Computed values

r²SCAN run on Ca3In2O6 in Pbam finished: magnetic moment per atom = 0.00 μB/atom
r2SCAN+D3(BJ) run on TiVRuSn (110) in F4̄3m, 8.9 Å film finished: magnetic moment per atom = 0.75 μB/atom
r2SCAN+U run on NiCr₅O₉ in P3̄ finished: magnetic moment per atom = 0.00 μB/atom
r²SCAN run on VMoSi₄ in P2 finished: magnetic moment per atom = 0.00 μB/atom
r²SCAN run on CeRuAsO in P4/nmm finished: magnetic moment per atom = 0.21 μB/atom
r²SCAN run on Fe₃GaAl₂ in Pmmm finished: magnetic moment per atom = 0.00 μB/atom
r²SCAN run on VPd₆Au₅ in Immm finished: magnetic moment per atom = 0.00 μB/atom
HSE run on In2Ga2ZnCuO8 in Pm, +2% uniaxial strain along [010] finished: magnetic moment per atom = 0.07 μB/atom